First-principles data

monoclinic ZrO2 in P21/c, Al on Zr's site next to Sr on Zr's site by r2SCAN -> metastable transition level above valence band (-2/-3) 1.23 eV
monoclinic hafnium dioxide in P21/c, No. 14, (Sr_{Hf} + V_{O}) complex by HSE06 -> metastable transition level above valence band (+1/0) 0.47 eV, metastable transition level below conduction band (+1/0) 5.22 eV
fluorite calcium difluoride, (Na_{Ca} + Y_{Ca}) complex by r2SCAN -> metastable transition level above valence band (0/-1) 8.11 eV
rutile tin(IV) oxide in P42/mnm, No. 136, (N_{O} + N_{O}) complex by r2SCAN -> metastable transition level above valence band (+2/+1) 1.26 eV, metastable transition level above valence band (+1/0) 0.68 eV
anatase TiO2 in I41/amd, vacancy of O next to a vacancy of Ti by r2SCAN (remark: the host may rearrange around v_O–v_Ti(0)) -> metastable transition level above valence band (0/-1) 1.40 eV
alpha-quartz silicon(IV) oxide, (As_{Si} + Zr_{Si}) complex by r2SCAN (remark: the host may rearrange around As_Si–Zr_Si(-1)) -> metastable transition level above valence band (0/-1) 2.85 eV
β-gallia in C2/m, No. 12, (N_{O} + Ga_{i}) complex by HSE06 (remark: N_O–Ga_i(+4) may not be converged) -> metastable transition level above valence band (+4/+3) 0.93 eV, metastable transition level below conduction band (+4/+3) 3.25 eV
4H-carborundum, (N_{C} + P_{Si}) complex by r2SCAN -> metastable transition level above valence band (+2/+1) 1.56 eV, metastable transition level above valence band (+1/0) 1.64 eV
beta-Si3N4 in P63/m, B on Si's site next to Si on N's site by r2SCAN (remark: B_Si–Si_N(0) can rearrange into a lower defect; B_Si–Si_N can rearrange into a lower defect) -> metastable transition level above valence band (0/-1) 3.54 eV
sapphire (aluminium oxide), (V_{O} + H_{i}) complex by r2SCAN (remark: the atom fills the vacancy) -> metastable transition level above valence band (+2/+1) -0.61 eV, metastable transition level above valence band (+1/0) 6.19 eV
GaAs (gallium monoarsenide), (V_{As} + V_{Ga}) complex by r2SCAN -> metastable transition level above valence band (0/-1) 0.68 eV, metastable transition level above valence band (-1/-2) 0.33 eV
argutite (germanium oxide), (Al_{Ge} + N_{O}) complex by HSE06 -> metastable transition level above valence band (+2/+1) 1.23 eV, metastable transition level below conduction band (+2/+1) 2.51 eV, metastable transition level above valence band (+1/0) 1.21 eV, metastable transition level below conduction band (+1/0) 2.52 eV, metastable transition level above valence band (0/-1) 0.55 eV, metastable transition level below conduction band (0/-1) 3.19 eV